AlInAs2 (100) [zincblende (110)] on Ba2ZnAs2 (010), lattice match 3
functional: r2SCAN+rVV10
work of separation: 0.601 J/m²
shortest distance across: 2.89 Å
interface dipole: 2.14 eV

MgO (100) on cubic C (100), lattice match 3
functional: r2SCAN+rVV10
work of separation: 1.23 J/m²
shortest distance across: 1.46 Å

TiAl (101) on β-W (110)
functional: r2SCAN+rVV10
work of separation: 4.86 J/m²
shortest distance across: 2.57 Å
contact potential: 0.263 eV

Ni3C (01-12) on GeSe (100)
functional: r2SCAN+rVV10
remark: this method failed a lab check: work of separation
work of separation: 2.46 J/m²

R-3 La4Ti3O12(01-12) on R3m MoS2(0001), fit 2
functional: r2SCAN+rVV10
work of separation: 0.456 J/m²
shortest distance across: 2.99 Å
interface dipole: -0.403 eV

In(101) on TiSi-ended Ti5Si3(10−11) (Mn5Si3 structure)
functional: r2SCAN+rVV10
work of separation: 1.99 J/m²
work of adhesion (at most twice the metal's surface energy): 1.03 J/m²
contact angle: 0 degrees
spacing: 1.57 Å

Ru (0001) on a rock salt-structured ZrN (001) substrate
functional: r2SCAN+rVV10
work of separation: 3.41 J/m²
work of adhesion (at most twice the metal's surface energy): 3.41 J/m²
contact angle: 87.0 degrees
spacing: 2.37 Å

CrO2 (100) on TiSi2 (010) (Cmcm), lattice match 3
functional: r2SCAN+rVV10
work of separation: 3.41 J/m²
shortest distance across: 1.76 Å
contact potential: 2.57 eV

ZnSe (110) on WS2 (0001)
functional: r2SCAN+rVV10
work of separation: 0.23 J/m²
shortest distance across: 3.42 Å
interface dipole: 0.01 eV

F-43m LiAlSi(110) on F-43m GaAs(110)
functional: r2SCAN+rVV10
work of separation: 1.89 J/m²
shortest distance across: 2.45 Å
interface dipole: -0.601 eV

La2Si2O7 (011) on YScO3 (100)
functional: r2SCAN+rVV10
work of separation: 1.08 J/m²
shortest distance across: 2.18 Å
interface dipole: -2.01 eV

I4/mmm La2O2Te(102) on Amm2 BaTiO3(100)
functional: r2SCAN+rVV10
work of separation: 1.69 J/m²
shortest distance across: 1.87 Å
interface dipole: -1.15 eV

rhombohedral Al2O3 (0001) on PbTe (111)
functional: r2SCAN+rVV10
work of separation: 1.03 J/m²
shortest distance across: 2.44 Å
interface dipole: 0.249 eV

I4/m Ta4N5(100) on Pnma MoO3(100)
functional: r2SCAN+rVV10
remark: this method failed a lab check: work of separation
work of separation: 2.65 J/m²

Si (110) on AlInP2 (100) [zincblende (110)], lattice match 3
functional: r2SCAN+rVV10
work of separation: 2.52 J/m²
shortest distance across: 2.29 Å
interface dipole: 0.32 eV

LiPb (11-20) on cubic GaN (110)
functional: r2SCAN+rVV10
remark: this method failed a lab check: work of separation
work of separation: 1.33 J/m²

Cu3Al (001) on ScAl3 (111)
functional: r2SCAN+rVV10
work of separation: 2.77 J/m²
shortest distance across: 2.44 Å
contact potential: 0.439 eV

Au (001) on a rock salt-structured NaCl (001) substrate
functional: r2SCAN+rVV10
remark: this method failed a lab check: a work of adhesion's change between two substrates
work of separation: 0.44 J/m²
work of adhesion (at most twice the metal's surface energy): 0.44 J/m²
contact angle: 133 degrees

Fm-3m Li2O(111) on Pnma LaInO3(110)
functional: r2SCAN+rVV10
work of separation: 0.85 J/m²
shortest distance across: 1.82 Å
interface dipole: -0.56 eV

InP (110) on BaTiF6 (01-12)
functional: r2SCAN+rVV10
work of separation: 0.37 J/m²
shortest distance across: 2.27 Å
interface dipole: 0.62 eV

Zr (0001) on Ca5P3O12F (0001)
functional: r2SCAN+rVV10
remark: this method failed a lab check: work of separation
work of separation: 1.12 J/m²

BaO (100) on CuGaSe2 (101)
functional: r2SCAN+rVV10
work of separation: 0.56 J/m²
shortest distance across: 1.85 Å
interface dipole: -1.79 eV

SrWO4 (001) on Ta3N5 (110)
functional: r2SCAN+rVV10
work of separation: 0.99 J/m²
shortest distance across: 1.96 Å
interface dipole: -0.60 eV

fcc Co (111) on Mg2Ge (111)
functional: r2SCAN+rVV10
remark: this method failed a lab check: work of separation
work of separation: 1.91 J/m²